Computed values

Q: What does r2SCAN+rVV10 give for SiHTe (C2/m)?
A: The electron density of states mass is 1.1 m_e, the effective density of conduction states at 300 K is 2.8e+19 per cm³, the distance to the next conduction band is 0.21 eV, the hole mass is 0.91 m_e, the hole density of states mass is 1.8 m_e and the effective density of valence states at 300 K is 5.8e+19 per cm³.

Q: What does r2SCAN+U give for SrMg14CoO16 (Pmmm)?
A: The electron density of states mass is 17 m_e, the effective density of conduction states at 300 K is 1.8e+21 per cm³, the distance to the next conduction band of its spin is 0.41 eV, the hole mass is 6.4 m_e, the hole density of states mass is 12 m_e and the effective density of valence states at 300 K is 1e+21 per cm³.

Q: What does r2SCAN+rVV10 give for Ba5PtSe4 (I4/mmm)?
A: The electron density of states mass is 1.2 m_e, the effective density of conduction states at 300 K is 3.2e+19 per cm³, the distance to the next conduction band is 0.96 eV, the hole mass is 0.79 m_e, the hole density of states mass is 2.4 m_e and the effective density of valence states at 300 K is 9e+19 per cm³.

Task: estimate the r2SCAN+rVV10 result for FrH2Cl3 (C2/c).
Answer: electron density of states mass 0.38 m_e, effective density of conduction states at 300 K 5.8e+18 per cm³, distance to the next conduction band 0.85 eV, hole mass 3.6 m_e, hole density of states mass 3.7 m_e and effective density of valence states at 300 K 1.8e+20 per cm³

Q: What does r2SCAN+rVV10 give for BaSrGeS4 (P21/m)?
A: The electron density of states mass is 1.7 m_e, the effective density of conduction states at 300 K is 5.5e+19 per cm³, the distance to the next conduction band is 0.02 eV, the hole mass is 0.81 m_e, the hole density of states mass is 1.7 m_e and the effective density of valence states at 300 K is 5.7e+19 per cm³.

Q: What does r²SCAN give for Ca2GdBiO6 (R3)?
A: The electron density of states mass is 0.42 m_e, the effective density of conduction states at 300 K is 6.9e+18 per cm³, the distance to the next conduction band of its spin is 2.66 eV, the distance to the conduction bottom of the other spin is 0.08 eV, the hole mass is 5.2 m_e and the hole density of states mass is 7.4 m_e.

Q: What does r²SCAN give for GdCu(SeO3)2Cl (P-1)?
A: The electron density of states mass is 13 m_e, the effective density of conduction states at 300 K is 1.2e+21 per cm³, the distance to the next conduction band of its spin is 0.00 eV, the distance to the conduction bottom of the other spin is 0.10 eV, the hole mass is 39 m_e and the hole density of states mass is 14 m_e.

Q: What does r²SCAN give for LiCN (Pnma)?
A: The electron density of states mass is 1.3 m_e, the effective density of conduction states at 300 K is 3.8e+19 per cm³, the distance to the next conduction band is 0.80 eV, the hole mass is 8.8 m_e, the hole density of states mass is 19 m_e and the effective density of valence states at 300 K is 2e+21 per cm³.

Task: estimate the r2SCAN+rVV10 result for C10H14CdN8O2 (P-1).
Answer: electron density of states mass 4.9 m_e, effective density of conduction states at 300 K 2.7e+20 per cm³, distance to the next conduction band 0.06 eV, hole mass 6.7 m_e, hole density of states mass 9.8 m_e and effective density of valence states at 300 K 7.7e+20 per cm³

Q: What does r2SCAN+rVV10 give for TlMoO2F3 (Imma)?
A: The electron density of states mass is 3.3 m_e, the effective density of conduction states at 300 K is 1.5e+20 per cm³, the distance to the next conduction band is 0.31 eV, the hole mass is 2.3 m_e, the hole density of states mass is 3.6 m_e and the effective density of valence states at 300 K is 1.7e+20 per cm³.

Q: What does r2SCAN+U give for orthorhombic LuFeO3?
A: The electron density of states mass is 3.5 m_e, the effective density of conduction states at 300 K is 1.6e+20 per cm³, the distance to the next conduction band of its spin is 0.00 eV, the hole mass is 3.5 m_e, the hole density of states mass is 10 m_e and the effective density of valence states at 300 K is 8e+20 per cm³.

Task: estimate the r2SCAN+rVV10 result for K2CeSb2S6 (C2/m).
Answer: electron density of states mass 34 m_e, effective density of conduction states at 300 K 4.9e+21 per cm³, distance to the next conduction band 0.09 eV, hole mass 1.3 m_e, hole density of states mass 1.7 m_e and effective density of valence states at 300 K 5.7e+19 per cm³

Task: estimate the r²SCAN result for AgPdRhF6 (P42nm).
Answer: electron density of states mass 8.8 m_e, effective density of conduction states at 300 K 6.5e+20 per cm³, distance to the next conduction band of its spin 0.00 eV, hole mass 16 m_e, hole density of states mass 15 m_e and effective density of valence states at 300 K 1.4e+21 per cm³

Task: estimate the r²SCAN result for cubic Rb2KHoF6.
Answer: electron density of states mass 0.53 m_e, effective density of conduction states at 300 K 9.8e+18 per cm³ and distance to the next conduction band 2.49 eV

Q: What does r²SCAN give for Sr2ZnO3 (C2/c)?
A: The electron density of states mass is 0.38 m_e, the effective density of conduction states at 300 K is 5.9e+18 per cm³, the distance to the next conduction band is 0.98 eV, the hole mass is 3.0 m_e, the hole density of states mass is 3.9 m_e and the effective density of valence states at 300 K is 2e+20 per cm³.

Q: What does r2SCAN+U+rVV10 give for CsCo2SbBr8 (R-3)?
A: The electron density of states mass is 13 m_e, the effective density of conduction states at 300 K is 1.2e+21 per cm³, the distance to the next conduction band of its spin is 0.17 eV, the hole mass is 7.0 m_e, the hole density of states mass is 11 m_e and the effective density of valence states at 300 K is 9.4e+20 per cm³.